Simulation summary

[WC] Cd3In in Pm-3m, No. 221, biaxially strained by +0.8% in the (001) plane: atomic volume = 22 Å^3/atom
[r2SCAN+rVV10] MgZn4Te5 in P3m1: theoretical bandgap = 1.8 eV
[r2SCAN meta-GGA] LaIrCuGa2 in P4/nmm, No. 129: ε2^inter(0.5 eV) = 79, ε2^inter(0.75 eV) = 39, ε2^inter(1 eV) = 32, ε2^inter(1.25 eV) = 25, ε2^inter(1.5 eV) = 24, ε2^inter(2 eV) = 18
[r2SCAN meta-GGA] CuPt-ordered In0.5Ga0.5P: r2SCAN electronic dielectric constant = 9.71
[HSE06 hybrid DFT] a-GeAsS (atomic ratio Ge:As:S = 24:18:58) (remark: a learned potential made the glass): theoretical Eg excluding tail states = 2.64 eV
[r2SCAN+SOC] Al2VO(BO3)2 in R32, No. 155: V orbital moment for magnetization along the c axis = -0.020 Bohr magnetons, m_orb(V) for M ∥ a = -0.036 Bohr magnetons
[DFT (PBEsol)] MgCoO2 in P4/mmm, No. 123 (remark: not the ground state): bulk modulus B0 = 165 GPa
[r2SCAN+rVV10 with HSE06 band edges] HgCdTe2(100) [zincblende (110)]/Na2S(110): Ev(film) - Ev(substrate) = 1.88 eV, Ec(film) - Ec(substrate) = -1.27 eV
[r2SCAN meta-GGA] Sc2RhGa2 in C2/m, No. 12: reflectivity (450 nm) = 45 %, reflectivity (550 nm) = 51 %, reflectivity (633 nm) = 58 %, reflectivity (650 nm) = 58 %
[r2SCAN meta-GGA] YbMgF4 in C2/c, No. 15: theoretical band gap in the presence of spin-orbit coupling = 0.00 eV
[r2SCAN+rVV10] BaP in P-62m, at 300 K: frequency at 50% cumulative lattice thermal conductivity for 100 nm grains = 46 cm-1, frequency at 90% cumulative lattice thermal conductivity for 100 nm grains = 103 cm-1
[r2SCAN meta-GGA] RhPdB in C2/m, No. 12: formation energy = -0.3 eV/atom